Computed values

RuPt [P-3m1] was studied in r2SCAN+rVV10, where its cell volume equals 57.61 Å³ and its number of atoms in the cell equals 4.
Within r2SCAN, Ta<sub>3</sub>Ir<sub>4</sub>Ag [P4/mmm] is found to have a cell volume (Z = 1) of 128.9 Å³.
PtPb [P63/mmc] was studied in PBE, where its cell volume equals 92.67 Å³, its number of atoms in the cell equals 4 and its volume per atom equals 23.17 Å³.
Within r2SCAN, strontium orthotellurate [R-3] is found to have a cell volume (hexagonal axes) of 450.0 Å³, a number of formula units Z of 3 and a volume per atom of 15.00 Å³.
V<sub>2</sub>MoAu [P4/nmm] was studied in PBEsol, where its cell volume (Z = 2) equals 116.4 Å³ and its volume per atom equals 14.55 Å³.
Nb<sub>8</sub>Cr [I4/mmm] was studied in HSE06, where its cell volume (Z = 2) equals 308.3 Å³.
YNiCuZn [R3m] was studied in r2SCAN, where its cell volume (hexagonal axes) equals 202.4 Å³ and its number of formula units Z equals 3.
Within GFN1-xTB (tight binding), PbGeSi<sub>6</sub> [P3m1] is found to have a cell volume of 195.1 Å³ and a number of formula units Z of 1.
Within r2SCAN+rVV10, Ti<sub>2</sub>MnB<sub>6</sub> [R-3m] (remark: doubtful) is found to have a cell volume (hexagonal axes, 27 atoms) of 225.8 Å³.
Within PBE+D3(BJ), Ga<sub>3</sub>AlAs<sub>4</sub> [P3m1] is found to have a cell volume of 184.6 Å³, a number of formula units Z of 1 and a volume per atom of 23.08 Å³.
Within PBEsol, NbIrP [P-62m] is found to have a cell volume of 128.5 Å³ and a number of formula units Z of 3.
Within PBE, CaF2-type PtIn<sub>2</sub> is found to have a cell volume of 271.8 Å³ and a number of atoms in the cell of 12.
Within PBEsol, In<sub>4</sub>AlAsSb<sub>4</sub> [R3m] is found to have a cell volume (hexagonal axes) of 966.5 Å³ and a number of formula units Z of 3.
Within r2SCAN, ZnCo2Ge [Fm-3m] is found to have a cell volume of 182.5 Å³, a number of atoms in the cell of 16 and a volume per atom of 11.41 Å³.
Within r2SCAN+SOC, ScPtSn [P6<sub>3</sub>mc] is found to have a cell volume (6 atoms) of 120.6 Å³.
Within r2SCAN, LaCoAl<sub>6</sub> [P4/mmm] is found to have a cell volume of 148.1 Å³ and a number of formula units Z of 1.
YSnGe [Cmcm] was studied in r2SCAN, where its cell volume (12 atoms) equals 286.6 Å³ and its volume per atom equals 23.88 Å³.
Within r2SCAN, CoPt<sub>3</sub>Ni<sub>2</sub>Si<sub>3</sub> [Imm2] is found to have a cell volume (18 atoms) of 240.8 Å³ and a volume per atom of 13.38 Å³.
Within HSE06+D3, InSbTe4 [P-1] is found to have a cell volume (12 atoms) of 400.2 Å³.
half-Heusler IrMnSb was studied in PBEsol, where its cell volume equals 219.3 Å³ and its number of formula units Z equals 4.
Within TPSS, Ca<sub>2</sub>AuIn [P4/mmm] is found to have a cell volume (4 atoms) of 104.1 Å³.
GdRh [Pm-3m] was studied in PBE+D3, where its cell volume (2 atoms) equals 39.76 Å³.
Within PET-MAD-S 1.6 (machine-learned potential), BaSr<sub>3</sub>Sn<sub>2</sub>Te<sub>6</sub> [P1] is found to have a cell volume of 446.2 Å³, a number of formula units Z of 1 and a volume per atom of 37.18 Å³.
Within PBE, InAlO<sub>3</sub> [P6<sub>3</sub>/mmc] is found to have a cell volume of 112.4 Å³, a number of formula units Z of 2 and a volume per atom of 11.24 Å³.
Within MS-PBEl, CaPtPd2 [P4/mmm] is found to have a cell volume (4 atoms) of 68.11 Å³.
EuMgSi [P-62m] was studied in r2SCAN, where its cell volume (Z = 3) equals 212.9 Å³.
Within r2SCAN+U, Mg30NiCrO32 [P4/mmm] is found to have a cell volume of 597.1 Å³ and a number of atoms in the cell of 64.
Within r2SCAN+D3(BJ)-ATM, CdZnSe2 [P-4m2] is found to have a cell volume of 101.3 Å³ and a number of atoms in the cell of 4.
Within LDA, lithium tellurite [Cc] is found to have a cell volume of 281.5 Å³, a number of formula units Z of 4 and a volume per atom of 11.73 Å³.
Ni<sub>7</sub>Ga<sub>8</sub> [Pm-3m] was studied in r2SCAN, where its cell volume equals 187.2 Å³, its number of formula units Z equals 1 and its volume per atom equals 12.48 Å³.
TlCl [Fm-3m] was studied in WC, where its cell volume (8 atoms) equals 253.6 Å³.
platinum [Fm-3m] was studied in PBE, where its cell volume equals 62.47 Å³ and its number of atoms in the cell equals 4.